[r2SCAN+rVV10] NbB (010)/Ir (111) junction: separation work = 5.77 J/m2, minimum atom–atom distance between film and substrate = 2.58 Å, work function difference (NbB minus Ir) = -1.62 eV
[r²SCAN] VInMg2O6 (R3, #146): C11 = 277 GPa, C12 = 119 GPa, C13 = 85.1 GPa, C33 = 261 GPa, C44 = 58.2 GPa, C14 = 16.5 GPa
[r²SCAN] AlAuTi (P63/mmc, #194): DOS(E_F) (with SOC) = 0.58 per eV per atom
[GGA-PBEsol] Co2CrGe (P4/mmm, #123): density of states N(E) averaged over approximately E_F ± 0.2 eV = 0.501 states/eV per atom, mean Fermi velocity ⟨v_F⟩ = 2.429 10⁵ m/s, spin polarization around the Fermi energy = 89.85 %, highest spin magnetic moment among all atomic sites = 2.065 μ_B
[LMBJ] Y2ScInN4 (Cmmm): CBM effective mass = 0.40 m0
[r²SCAN] Li8PtO6 (R-3): C11 = 198 GPa, C12 = 69.8 GPa, C13 = 67.1 GPa, C33 = 172 GPa, C44 = 81.5 GPa, C14 = 1.9 GPa
[HSE12s] BaAg2GeSi (Fmm2): density of states N(E) averaged over approximately E_F ± 0.4 eV = 0.327 states/eV per atom
[HSE06+BSE] ordered Mg0.75Cd0.25O (R-3m, #166): binding energy E_b of the lowest-energy direct exciton = 0.670 eV, n(589 nm) with excitonic effects = 1.942
[r²SCAN] B1 zirconium nitride, neutral Zr vacancy, Zr-rich: unrelaxed formation energy E_f = 3.50 eV, variation of the total magnetic moment = 0.0 μ_B
[r²SCAN] Ti5O (C2/c, #15): EFG V_zz (O) = -0.33 ×10²¹ V/m², asymmetry parameter of the electric field gradient at O = 0.94, magnitude of C_Q(O) = 0.205 MHz, highest O NQR frequency = 0.055 MHz
[AMSET without the carriers' screening of phonons (r2SCAN's bands fitted to HSE06's, with spin-orbit coupling)] HgAg2SiTe4 (I-4, #82), temperature: 600, bands: hse06, carriers: electrons, doping: 19: AMSET electron drift mobility at T = 600 K = 283 cm2/V·s, electron mobility μ_e at 600 K along the second-highest-mobility axis (AMSET) = 274 cm2/V·s, Fröhlich scattering fraction for electrons in the impurity-free crystal at 600 K = 95 %, electron POP scattering rate at 600 K (undoped crystal) = 50.8 per ps, AMSET carrier mobility at an n-type doping level of 10¹⁹ cm⁻³ and T = 600 K = 180 cm2/V·s, σ (AMSET, n_e = 10¹⁹ cm⁻³, T = 600 K) = 288 S/cm
[HSE] wurtzite-derived Mg2SbN3, Li atom occupying a Mg lattice site (remark: further charges may be stable): (+1/-1) transition level above the valence band = 0.97 eV, (+1/-1) transition level below the conduction band = 1.73 eV
[r²SCAN] Ra2PuSnO6 (Fm-3m): distance to the convex hull = 0.0 meV per atom, cohesive energy of the solid = 5.49 eV atom⁻¹, ρ_calc = 9.49 g/cm^3, E_form (SOC) = -2.863 eV atom⁻¹
[r2SCAN+SOC] TaCs2SBr5 (I4mm, #107): spin splitting of the valence band = 0.00 meV, energy separation of the spin-split conduction bands = 0.00 meV
[r²SCAN] Cr2ScYSi2C (Cm, #8): C44 = 105 GPa, C55 = 84.8 GPa, C66 = 78.0 GPa, C15 = 23.7 GPa, C25 = -0.1 GPa, C35 = -2.0 GPa
[r²SCAN] Ag6InSb (P-6m2): average net Bader charge per Ag atom = -0.06 e, average net Bader charge per In atom = 0.36 e, average net Bader charge per Sb atom = 0.00 e
[r2SCAN+U] Au2NiF8 (P21/c, #14) (remark: without LO-TO splitting): highest phonon wavenumber at q = 0 (without LO–TO splitting) = 648 cm⁻¹
[r²SCAN] Na2Ti6O13 (sodium hexatitanate) (C2/m, #12): m_h* along b = 8.9 m0, hole eff. mass (26° from [10−1]) = 9.3 m0, hole eff. mass (2° from [101]) = 23 m0
[GGA-PBEsol] Cs2Cd2SPo2 (C2/m), (010) surface, 4.7 Å film: CBM depth below vacuum = 2.78 eV
[r2SCAN+rVV10] Na2Al2TeS3 (C2): CBM effective mass = 0.34 m0
[r2SCAN+rVV10] CsGeTe2 (P21/c, #14): formation energy from the elements = -0.62 eV atom⁻¹
[r2SCAN with HSE06 band edges] AlTaO4 (aluminum tantalate) (I41md, #109), Ta-on-Al antisite defect, in the growth that favours it most: E_form at the VBM (q = +2) = -6.36 eV, E_form at the VBM (q = +1) = -3.01 eV, E_form at the VBM (q = -1) = 4.42 eV, E_form at the VBM (q = -2) = 8.46 eV
[r²SCAN] EuBa (P4/nmm, #129): Drude plasma energy ħΩ_p = 1.57 eV, root-mean-square Fermi velocity = 2.54 ×10⁵ m/s, resistivity–mean free path product (ρλ) = 58.1 ×10⁻¹⁶ Ω m², lowest Drude plasma frequency = 0.54 eV, max. plasma freq. = 1.88 eV, resistivity × MFP along the best axis = 40.4 ×10⁻¹⁶ Ω m²
[HSE] ULa2K2Se6 (C2/m, #12): computed band gap = 2.59 eV